According to r2SCAN, BaY3InSi2 (Pmmm, orthorhombic) has a density of 4.79 g/cm³, an energy above competing phases of 50 meV/atom, a cohesive energy of 4.43 eV/atom and a states at Fermi level of 0.44 per eV per atom.
According to r2SCAN+rVV10, a-Ge5Te62Se33 (remark: a learned potential made the glass) has a density of 5.30 g/cm³.
At the r2SCAN+rVV10 level, ZnGa2SiS6 (C2) (no spin) shows a density of 3.34 g/cm³ and a cohesive energy of 3.94 eV/atom.
At the r2SCAN+rVV10 level, amorphous 50.8Ta2O5–38.7SiO2–10.5La2O3 (mol%) (remark: a learned potential made the glass) shows a density of 6.42 g/cm³.
According to r2SCAN+rVV10, amorphous Ge35Sb32S33 (remark: a learned potential made the glass) has a density of 4.64 g/cm³.
According to r2SCAN, ScIn(BO3)2 (R-3, rhombohedral) has a density of 4.49 g/cm³, an energy above competing phases of -3 meV/atom and a cohesive energy of 6.37 eV/atom.
According to r2SCAN, Cu2ZrO4 (P-1, triclinic) has a density of 6.11 g/cm³, an energy above competing phases of 87 meV/atom and a cohesive energy of 5.51 eV/atom.
When VO2 (P21/c) is measured, the density is 4.65 g/cm³ (monoclinic, X-ray density) and the cohesive energy is 5.96 eV per atom (heats of formation). According to r2SCAN+rVV10, VO2 (vanadium dioxide) (P2_1/c, monoclinic) has a density of 4.22 g/cm³, an energy above competing phases of 42 meV/atom and a cohesive energy of 6.19 eV/atom.
At the r2SCAN level, Rb2NdAs5O15 (Cc, monoclinic) shows a density of 4.12 g/cm³ and an energy above competing phases of 38 meV/atom.
At the r2SCAN level, Ti2NiAl3 (P6_3/mmc, hexagonal) shows a density of 4.40 g/cm³, a cohesive energy of 4.68 eV/atom and a states at Fermi level of 0.55 per eV per atom.
At the r2SCAN+rVV10 level, amorphous 59Al2O3–41La2O3 (mol%) (remark: a learned potential made the glass) shows a density of 4.68 g/cm³.
At the r2SCAN+rVV10 level, a-Al0.56Hf0.33Si0.11O0.688N0.688 (remark: a learned potential made the glass) shows a density of 5.69 g/cm³.
According to r2SCAN, Ca2CuS3 (Immm) has a density of 3.173 g/cm³, a mean distance to the nearest neighbour of 2.463 Å, a lattice constant a of 3.816 Å, a lattice constant b of 4.538 Å, a lattice constant c of 14.50 Å and a mean distance from the Ca site to its 7 nearest neighbours of 2.917 Å.
At the PBEsol level, BaRh2O6 (P-31m) shows a density of 5.616 g/cm³, a mean distance to the nearest neighbour of 2.013 Å, a lattice constant a of 5.226 Å, a lattice constant c of 5.489 Å and a mean distance from the Ba site to its 6 nearest neighbours of 2.653 Å.
According to r2SCAN, MgZrGa2 (P4/mmm) has a density of 5.93 g/cm³, an energy above competing phases of 8 meV/atom, a cohesive energy of 3.75 eV/atom and a states at Fermi level of 0.27 per eV per atom.
According to r2SCAN, Rb3YF6 (Fm-3m) has a density of 3.49 g/cm³.
At the r2SCAN level, Ce2AsO2 (Pnma) shows a density of 6.95 g/cm³, an energy above competing phases of 52 meV/atom, a cohesive energy of 6.22 eV/atom and a states at Fermi level of 1.39 per eV per atom.
At the r2SCAN level, ScHfTe3 (Imm2, orthorhombic) shows a density of 6.95 g/cm³, an energy above competing phases of 84 meV/atom, a cohesive energy of 4.54 eV/atom and a states at Fermi level of 0.43 per eV per atom.
At the r2SCAN+rVV10 level, Sc3S4 (R-3m, rhombohedral) shows a density of 3.08 g/cm³, a cohesive energy of 5.69 eV/atom and a states at Fermi level of 0.265 per eV per atom.
According to r2SCAN, K2ZrRuO6 (Amm2, orthorhombic) has a density of 3.964 g/cm³, a mean distance to the nearest neighbour of 2.019 Å, a lattice constant a of 3.797 Å, a lattice constant b of 7.404 Å, a lattice constant c of 10.92 Å and a mean distance from the Zr site to its first shell of neighbours of 1.869 Å.
At the r2SCAN level, Lu4Cu3Ag (Im-3m) shows a density of 10.43 g/cm³, an energy above competing phases of 19 meV/atom, a cohesive energy of 4.25 eV/atom and a states at Fermi level of 0.51 per eV per atom.
According to r2SCAN, CeMnRuGe2 (I-4m2, tetragonal) has a density of 8.03 g/cm³, an energy above competing phases of 7 meV/atom, a cohesive energy of 4.90 eV/atom and a states at Fermi level of 0.48 per eV per atom.
Measurements on Mg2SiO4 (Fd-3m) find a density of 3.56 g/cm³ (spinel, 298 K). At the r2SCAN level, Mg2SiO4 (Fd-3m) shows a density of 3.57 g/cm³, an energy above competing phases of 55 meV/atom and a cohesive energy of 5.80 eV/atom.
At the r2SCAN+rVV10 level, a-Sb55Sn7Se38 (remark: a learned potential made the glass) shows a density of 5.739 g/cm³, a Young's modulus of 26.603 GPa, a mean coordination of 2.880, a mean bond length of 2.782 Å and a formation energy of -0.082 eV/atom.
According to r2SCAN+rVV10, Bi2ThO4Te (P4/mmm, tetragonal) has a density of 9.65 g/cm³, an energy above competing phases of 28 meV/atom and a cohesive energy of 5.33 eV/atom.
According to r2SCAN+rVV10, Cd3CrO6 (P-1, triclinic) has a density of 6.12 g/cm³, an energy above competing phases of 60 meV/atom and a cohesive energy of 3.99 eV/atom.
According to r2SCAN, CsKSi2 (R3, rhombohedral) has a density of 2.66 g/cm³, an energy above competing phases of 15 meV/atom and a cohesive energy of 2.86 eV/atom.
At the r2SCAN level, Hf3TiO8 (P-1, triclinic) shows a density of 8.84 g/cm³, an energy above competing phases of 27 meV/atom and a cohesive energy of 7.53 eV/atom.
According to r2SCAN, ZnP4 (zinc tetraphosphide) (P4_12_12, tetragonal) has a density of 3.43 g/cm³.
When Li2PdO2 (Immm) is measured, the density is 4.85 g/cm³ (Li2CuO2 type, single crystal, X-ray density, single-crystal X-ray diffraction). At the PBEsol level, Li2PdO2 (Immm, orthorhombic) shows a density of 4.95 g/cm³ and an energy above competing phases of -15 meV/atom.
According to r2SCAN+rVV10, Sr2IrSi (Amm2, orthorhombic) has a density of 6.02 g/cm³, an energy above competing phases of 62 meV/atom, a cohesive energy of 4.61 eV/atom and a states at Fermi level of 0.44 per eV per atom.
At the r2SCAN+rVV10 level, a-Sb40In12Te27Se21 (remark: a learned potential made the glass) shows a density of 5.768 g/cm³, a Young's modulus of 24.511 GPa, a mean coordination of 2.927, a mean bond length of 2.820 Å and a formation energy of -0.126 eV/atom.